Computed values

| formula | symmetry | system | functional | remark | result | experiment |
|---|---|---|---|---|---|---|
| CoPtO3 | Cmmm | - | r²SCAN | - | mean atomic volume 11 Å³/atom | - |
| Zr4B4BiS | P-6m2 | - | GGA-PBEsol | - | net spin moment 0.0 μ_B/atom | - |
| BaNiO3-type BaTiSe3 | - | - | r2SCAN+rVV10 | - | Ba-site Vzz 4.56 ×10²¹ V/m²; ηQ(Ba) 0.00; abs(CQ) for Ba 26.0 MHz; maximum barium nuclear quadrupole resonance (NQR) frequency 13.0 MHz; Ti-site Vzz -2.45 ×10²¹ V/m²; ηQ(Ti) 0.00 | - |
| LaLuTa2N4O2 | Fmm2 | - | r2SCAN+rVV10 | - | optical absorption threshold at 10 per micron 2.049 eV; reflectivity at 589 nm 32.63 %; optical constant n at 589 nm 3.582; extinction coefficient κ (λ = 589 nm) 0.522; optical constant n at 193 nm 2.201; extinction coefficient κ (λ = 193 nm) 1.289 | - |
| Hf3TiCu6 | Amm2 | - | GGA-PBEsol | - | ΔHf -0.1 eV atom⁻¹ | - |
| InB5P3Sb3 | P3m1 | - | GGA-PBEsol | - | mean atomic volume 17 Å³/atom | - |
| Ti5MoMn6 | Immm | - | r²SCAN | - | modulus of rigidity (G) 58.5 GPa; tensile modulus 154 GPa; ν 0.32; ρ 6.89 g/cm^3; hydrostatic bulk modulus 139 GPa; elastic anisotropy index Aᵁ 1.0 | - |
| Pt2Si3 | P-3m1 | - | r²SCAN | - | mean atomic volume 16 Å³/atom | - |
| Zr6TaIr5 | Cmmm | - | r²SCAN | - | ratio of absorption cross-section to particle volume for a small sphere suspended in water at wavelengths of 400 to 700 nm 14 μm²/μm³; ratio of absorption cross-section to particle volume for a small sphere suspended in water at wavelengths of 700 to 1350 nm 3.8 μm²/μm³ | - |
| NdCuS2 | P21/c | - | HSE | 4f levels left out | computed VBM–CBM gap 2.1 eV | - |
| CaAl2(CO3)2(OH)4·4H2O | P-1 | - | r2SCAN+rVV10 | - | elastic tensor component C24 1.8 GPa; elastic tensor component C25 -1.1 GPa; elastic tensor component C26 2.6 GPa; elastic tensor component C34 1.9 GPa; elastic tensor component C35 -5.3 GPa; elastic tensor component C36 3.7 GPa | - |
| paramontroseite VO2 | - | - | SevenNet-0 (machine-learned potential) | doubtful: it relaxed to a cell whose proportions differ from the given one's by over 8% | frequency of the lowest Γ-point optical mode (negative values denote imaginary frequencies) 50.07 cm-1 | - |
| Y2Cu4GeSi3 | P-4m2 | - | r²SCAN | - | Y-site Vzz 3.43 ×10²¹ V/m²; ηQ(Y) 0.13; Ge-site Vzz -11.4 ×10²¹ V/m²; ηQ(Ge) 0.00; abs(CQ) for Ge 54.2 MHz; maximum germanium nuclear quadrupole resonance (NQR) frequency 9.03 MHz | - |
| Cs2GdYTe4 | P-3m1 | - | r2SCAN+rVV10 | - | shortest Y–Te bond length 3.11 Å; shortest Gd–Te bond length 3.12 Å; shortest Cs–Te bond length 3.77 Å | - |
| Na2BaPa2O7 | I4/mmm | - | r²SCAN | - | m* of holes parallel to the (001) plane 1.1 m_e; mh* (∥ c) 8.8 m_e | - |
| Y3IrAu2In3 | P-62m | - | r²SCAN | - | average Bader charge of Y 1.74 e; average Bader charge of Ir -1.71 e; average Bader charge of Au -1.80 e; average Bader charge of In 0.03 e | - |
| La5InGe2 | I4/mcm | - | r²SCAN | - | shortest La–Ge bond length 3.06 Å; shortest La–In bond length 3.53 Å | - |
| Na5AgO4 | C2/m | - | r²SCAN | - | formation energy relative to the convex hull 0.0 meV/atom; cohesive energy per atom 3.15 eV atom⁻¹; ρ 3.26 g/cm^3 | - |
| MgSc5Zn4 | P4/mmm | Ti_Sc center (site 3 of 3), 1 in 20 | GGA-PBEsol | - | energy of substitution 0.7 eV | - |
| K6InBi3 | P-1 | - | r2SCAN+rVV10 | - | formation energy relative to the convex hull 0.0 meV/atom; cohesive energy per atom 2.09 eV atom⁻¹; ρ 3.85 g/cm^3; SOC-corrected formation energy -0.508 eV atom⁻¹ | - |
| hexagonal C(0001) with a TaN(11-20) (P-6m2) overlayer, coincidence cell 2 | - | - | r2SCAN+rVV10 | - | work of separation 1.00 J/m2; smallest cross-interface atomic separation 2.39 Å; contact potential difference V_CPD 0.368 eV | - |
| Ba3As2 | P-3m1 | - | r2SCAN+rVV10 | - | formation energy relative to the convex hull 25 meV/atom; cohesive energy per atom 3.89 eV atom⁻¹; ρ 4.98 g/cm^3 | Ba3As2 (phase not stated): density = 4.1 g/cm³ (288 K) |
| Im-3m W(110) on C2/m CuAl(11-2) | - | - | r2SCAN+rVV10 | - | work of separation 4.11 J/m2; smallest cross-interface atomic separation 2.51 Å; contact potential difference V_CPD 0.74 eV | - |
| Au3Ga2Al | Pmmn | (001) facet, 15.7 Å film | N12 | - | work function Φ 4.0 eV | - |
| BaCaZrSnO6 | F-43m | - | r²SCAN | - | ΔHf -3.0 eV atom⁻¹ | - |
| Ti2SbSe6 | C2/m | - | r2SCAN+rVV10 | metallic, and in good metals electrons carry most of the heat | ratio of bulk modulus to shear modulus 1.96; longitudinal sound velocity vL 3.30 km s⁻¹; sound velocity vT (shear mode) 1.82 km s⁻¹; mean sound velocity vm 2.03 km s⁻¹; Debye temperature TD 208 K; κph,min 0.46 W/mK | - |
| Ba3Bi2 | R-3c | - | r2SCAN+rVV10 | - | electron effective mass for density of states calculations 0.20 m_e; effective density of states in the conduction band at 300 K 2.3e+18 cm⁻³; energy difference between the first and second conduction bands 0.94 eV; effective mass of holes 1.5 m_e; hole DOS mass mdh 5.4 m_e; valence-band effective DOS at 300 K 3.2e+20 cm⁻³ | - |
| SrAg(SeO3)2 | C2/c | at 600 K | r²SCAN | - | median group velocity vg of the heat carriers in the most thermally resistive direction 1.1 km s⁻¹; median relaxation time of heat-carrying phonons along the lowest-κ direction 4.4 ps | - |
| zinc-blende ZnS | F-43m | -0.8% biaxial strain in the (110) plane | HSE | - | computed VBM–CBM gap 3.3 eV | unstrained ZnS (zincblende, F-43m): band gap = 3.54 eV (300 K, direct) |
| MgHg2CdS4 | I-42m | - | r2SCAN+rVV10 | - | bulk elastic modulus 62 GPa | - |
| NiRh2Zn | P4/mmm | - | r²SCAN | - | unscreened Drude plasma energy 4.89 eV; minimum unscreened ħω_p over polarizations 4.47 eV; plasmonic figure of merit −ε′/ε″ at 633 nm 0.65; fraction of incident sunlight absorbed by an opaque specimen 30 %; visible light transmittance of a 10 nm film 22 %; spectral width of the indefinite-permittivity range 0.00 eV | - |
| Tl2SrUBr8 | P-1 | - | HSE | - | computed lowest direct bandgap 2.75 eV | - |